Computed values

PET-OMat-S (machine-learned potential) run on K2CuSbCl6 (Fm-3m) finished: conventional cell volume = 1106 Å³, number of formula units Z = 4
r2SCAN run on RuRh2In4 (I4/mmm, no. 139) finished: conventional cell volume (14 atoms) = 257.6 Å³
r2SCAN+U run on spinel LiCr2O4 finished: conventional cell volume = 552.7 Å³, number of atoms in the cell = 56
r2SCAN+rVV10 run on ZnNiF6 (R-3) finished: conventional cell volume (hexagonal axes) = 258.2 Å³, number of formula units Z = 3
PBE run on LuBO3 (lutetium orthoborate) (Pnma, no. 62) finished: conventional cell volume (20 atoms) = 236.2 Å³
r2SCAN run on YPt4Ga (Cmcm, no. 63) finished: conventional cell volume (24 atoms) = 412.6 Å³
r2SCANh run on Mg2GeSiN4 (Pmn21, no. 31) finished: conventional cell volume = 176.5 Å³, number of formula units Z = 2
r2SCAN run on Si41C39 (P-4, no. 81) finished: conventional cell volume (Z = 1) = 842.4 Å³
HSE06 run on HgP2 (Pna21) finished: conventional cell volume = 276.4 Å³, number of formula units Z = 4, volume per atom = 23.03 Å³
HSE06 run on La6Sn2ON (Fm-3m) finished: conventional cell volume (Z = 4) = 1044 Å³
r2SCAN+rVV10 run on PbO (plumbous oxide) (P4/nmm, no. 129) finished: conventional cell volume (4 atoms) = 73.75 Å³
PET-OMAD-S+D3(BJ) (machine-learned potential) run on Al3InP2As2 (Fmm2, no. 42) finished: conventional cell volume = 708.6 Å³, number of formula units Z = 4
r2SCAN+SOC run on BaZnAg3 (I4mm, no. 107) finished: conventional cell volume (10 atoms) = 239.1 Å³
MACE-MPA-0 (machine-learned potential) run on Li2Ni3SbO8 (R-3m, no. 166) finished: conventional cell volume (hexagonal axes) = 438.7 Å³, number of formula units Z = 3
r2SCAN+rVV10 run on MgHg2Cd2Te5 (I-4m2) finished: conventional cell volume = 688.0 Å³, number of formula units Z = 2
LDA run on SrAg2Sn2 (I4/mmm, no. 139) finished: conventional cell volume = 238.6 Å³, number of formula units Z = 2